FePtPdNi5 (P4/mmm) was studied in r2SCAN, where its lowest optical phonon at the zone centre (negative if imaginary) equals 112.6 cm⁻¹.

Within HSE06, CsZnP (P63/mmc) is found to have a lowest optical phonon at the zone centre (negative if imaginary) of 41.19 cm⁻¹.

Within r2SCAN, Sr2Ru2NiIrAs4 (C222) (under biaxial strain of -1.2% in the (010) plane) is found to have a lowest optical phonon at the zone centre (negative if imaginary) of 39.04 cm⁻¹.

Within MACE-MPA-0 (machine-learned potential), FePdAl2 (P4/mmm) is found to have a lowest optical phonon at the zone centre (negative if imaginary) of 129.7 cm⁻¹.

AcSCl (F-43m) was studied in BLYP+SOC, where its lowest optical phonon at the zone centre (negative if imaginary) equals 132.5 cm⁻¹.

Ba2SnOS3 (Immm) was studied in r2SCAN+D3(BJ), where its lowest optical phonon at the zone centre (negative if imaginary) equals -38.72 cm⁻¹.

WMo2Cr (P4/mmm) was studied in LDA, where its lowest optical phonon at the zone centre (negative if imaginary) equals 148.0 cm⁻¹.

Within r2SCAN, MgCd4ZnS6 (P3m1) is found to have a lowest optical phonon at the zone centre (negative if imaginary) of 28.08 cm⁻¹, a mean lattice thermal conductivity at 300 K of 8.132 W/(m K), a lattice thermal conductivity across the c axis at 300 K of 9.017 W/(m K) and a mean lattice thermal conductivity at 300 K with a single isotope of each element of 8.426 W/(m K).

Within PET-MAD-S 1.6 (machine-learned potential), Ag6BiSbTe4Se4 (P1) is found to have a lowest optical phonon at the zone centre (negative if imaginary) of 12.04 cm⁻¹.

Within HISS, MgLaCu2 (Fm-3m) is found to have a lowest optical phonon at the zone centre (negative if imaginary) of 53.19 cm⁻¹.

Within PBEsol, Sc2NiZn (Amm2) (at the lattice parameters of Y2NiZn) is found to have a lowest optical phonon at the zone centre (negative if imaginary) of 69.99 cm⁻¹.

YNi2CuGa4 (R-3m) was studied in SevenNet-l3i5 (machine-learned potential), where its lowest optical phonon at the zone centre (negative if imaginary) equals 71.58 cm⁻¹.

YSc2InN4 (Pmmm) was studied in PET-OMat-S (machine-learned potential), where its lowest optical phonon at the zone centre (negative if imaginary) equals 112.2 cm⁻¹.

Nd2MnO4 (I4/mmm) was studied in SevenNet-0 (machine-learned potential), where its lowest optical phonon at the zone centre (negative if imaginary) equals 90.63 cm⁻¹.

TiSn2S4Se2 (P-3m1) was studied in r2SCAN+rVV10, where its lowest optical phonon at the zone centre (negative if imaginary) equals 19.81 cm⁻¹.

Within r2SCAN, AlPO4 (Cmmm) is found to have a lowest optical phonon at the zone centre (negative if imaginary) of 205.9 cm⁻¹, a mean lattice thermal conductivity at 300 K of 55.21 W/(m K) and a mean lattice thermal conductivity at 300 K with a single isotope of each element of 55.37 W/(m K).

TaPd (P4/nmm) was studied in PET-OMat-S (machine-learned potential), where its lowest optical phonon at the zone centre (negative if imaginary) equals 123.5 cm⁻¹.

Within r2SCAN, Al6PSb5 (P3m1) is found to have a lowest optical phonon at the zone centre (negative if imaginary) of 34.99 cm⁻¹, a mean lattice thermal conductivity at 300 K of 25.48 W/(m K), a lattice thermal conductivity across the c axis at 300 K of 29.31 W/(m K) and a mean lattice thermal conductivity at 300 K with a single isotope of each element of 26.07 W/(m K).

MgGeN2 (R3m) was studied in PBEsol, where its lowest optical phonon at the zone centre (negative if imaginary) equals 150.8 cm⁻¹, its mean lattice thermal conductivity at 300 K equals 48.47 W/(m K), its lattice thermal conductivity across the c axis at 300 K equals 55.13 W/(m K), its lattice thermal conductivity along the c axis at 300 K equals 35.16 W/(m K) and its mean lattice thermal conductivity at 300 K with a single isotope of each element equals 54.65 W/(m K).

ZrPtNiZn (I-4m2) was studied in r2SCAN, where its lowest optical phonon at the zone centre (negative if imaginary) equals 94.04 cm⁻¹.

Within r2SCAN, CsCl-type CoSi (Pm-3m) (under biaxial strain of -0.75% in the (001) plane) is found to have a lowest optical phonon at the zone centre (negative if imaginary) of 295.9 cm⁻¹.

Within r2SCAN, KLaTi2O6 (C2/m) (uniaxial [010] strain of +2%, laterally clamped) is found to have a lowest optical phonon at the zone centre (negative if imaginary) of 31.25 cm⁻¹, a mean electronic relative permittivity of 3.469 and a long-wavelength refractive index (mean over directions) of 1.863.

Within PET-OMAD-S (machine-learned potential), Sr3AsCl3 (Pm-3m) is found to have a lowest optical phonon at the zone centre (negative if imaginary) of 55.32 cm⁻¹, a mean lattice thermal conductivity at 300 K of 3.270 W/(m K) and a mean lattice thermal conductivity at 300 K with a single isotope of each element of 3.281 W/(m K).

Nb2CuCS2 (P3m1) was studied in r2SCAN, where its lowest optical phonon at the zone centre (negative if imaginary) equals 94.33 cm⁻¹.

Within PET-OMAD-S (machine-learned potential), HfTiHg (P4/nmm) is found to have a lowest optical phonon at the zone centre (negative if imaginary) of 60.92 cm⁻¹.

Within r2SCAN, Hf3C2N (P-3m1) (+5.4% shear strain between [0001] and [1-100]) is found to have a lowest optical phonon at the zone centre (negative if imaginary) of 98.04 cm⁻¹.

Within PET-OMat-S (machine-learned potential), Hf2TaVC4 (I4/mmm) is found to have a lowest optical phonon at the zone centre (negative if imaginary) of 153.7 cm⁻¹.

SrMgZnGa2 (I-4m2) was studied in MACE-MPA-0 (machine-learned potential), where its lowest optical phonon at the zone centre (negative if imaginary) equals 79.21 cm⁻¹.

ZnScAsSe (R3m) was studied in HSE06, where its lowest optical phonon at the zone centre (negative if imaginary) equals 44.92 cm⁻¹.

Within vdW-DF3-opt2, AgHTe (P21/m) (at the lattice parameters of NaHTe) is found to have a lowest optical phonon at the zone centre (negative if imaginary) of 45.86 cm⁻¹.

Ru3ZnGa2 (P4/mmm) was studied in PET-OMat-S (machine-learned potential), where its lowest optical phonon at the zone centre (negative if imaginary) equals 103.1 cm⁻¹.

YNiGe2 (R-3m) was studied in HSE06, where its lowest optical phonon at the zone centre (negative if imaginary) equals 141.4 cm⁻¹.